Computed values

r2SCAN meta-GGA gives amorphous Fe67Y20B13 alloy (remark: a learned potential made the glass) a mass per unit volume of 6.34 g/cc.

r2SCAN meta-GGA gives ZnNi2Y (P63/mmc, #194) a PDOS(EF) of yttrium 4d orbitals per eV per atom of Y of 0.67, a PDOS(EF) of nickel 3d orbitals per eV per atom of Ni of 0.41 and a PDOS(EF) of zinc 3d orbitals per eV per atom of Zn of 0.018.

HSE06 hybrid DFT gives Bi2Sr5O2 (C2/m, #12) a calculated smallest direct gap of 1.42 eV, a calculated band gap in the presence of spin-orbit coupling of 0.98 eV, a theoretical density of 5.46 g/cc and a decomposition energy ΔEd (compound minus competing phases) of 128 meV atom⁻¹.

r2SCAN meta-GGA predicts that MnCrYbP2 (I-4m2, #119) has a L* (CIELAB colour) of 71, a redness (a*) of -1, a b* coordinate in CIELAB colour space of 2 and a colour coordinate C* (CIELAB) of 2.

r2SCAN+rVV10 with HSE06 band edges predicts that a Si_Al center in Al2Ag2Te3S (C2, #5) has an ε(1+/1-) − Ev of 1.54 eV and an Ec − ε(1+/1-) of 0.62 eV.

r2SCAN meta-GGA gives a (20-1) slab of RuBi2O6 (C2/m, #12) (O-terminated, with O, O and RuO beneath) a work function of 5.62 eV.

r2SCAN+rVV10, from the Fermi surface gives Ta3Te4 (P63/m, #176) a mean plasma energy ħω_p of 1.93 eV.

r2SCAN+rVV10 predicts that La2BiSb (R-3m) has an elastic modulus c11 of 95.4 GPa, an elastic modulus c12 of 28.2 GPa, an elastic modulus c13 of 41.6 GPa, an elastic modulus c33 of 82.2 GPa, an elastic modulus c44 of 46.9 GPa and an elastic modulus c14 of 18.8 GPa.